Computed values

Crystal & Space group & Functional & Result \\
\hline
WSe3 & P4/nmm & PET-OMAD-S (machine-learned potential) & cell volume (Z = 2) 258.8 Å³ \\
In2AlAs3 & Cm & rev-vdW-DF2 & unit cell volume (Z = 2) 271.2 Å³ \\
monoclinic In3GaP3As & Pm & PBEsol & unit-cell volume 197.5 Å³; number of formula units Z 1 \\
orthorhombic W2B3 & Imm2 & PET-OMAD-S (machine-learned potential) & unit cell volume (Z = 2) 96.49 Å³; volume per atom 9.649 Å³ \\
cubic Zn8Se7S & F-43m & r2SCAN+rVV10 & unit cell volume (64 atoms) 1410 Å³; volume per atom 22.03 Å³ \\
rhombohedral HfSrO3 & R-3c & r²SCAN & volume of the unit cell (hexagonal axes, 30 atoms) 411.0 Å³ \\
rhombohedral TlSbF6 & R-3 & PET-MAD-S 1.6 (machine-learned potential) & conventional cell volume (hexagonal axes) 387.9 Å³; number of atoms in the cell 24; volume per atom 16.16 Å³ \\
tetragonal Al12Nb3Sc & P4mm & MACE-MPA-0 (machine-learned potential) & volume of the unit cell 255.8 Å³; number of atoms in the cell 16; volume per atom 15.98 Å³ \\